Computed values

rhombohedral aluminium monosulfide (AlS) (#160) was studied in r²SCAN+D4, where its computed difference between the minimum direct gap and the fundamental band gap of the freestanding monolayer equals 0.68 eV, its IP of the freestanding monolayer equals 6.39 eV, its vacuum level offset ΔE_vac between the two sides of an isolated layer equals 0.00 eV, its computed Eg(monolayer) − Eg(bulk) equals 0.58 eV and its areal magnetization of an isolated monolayer equals 0 μB per nm².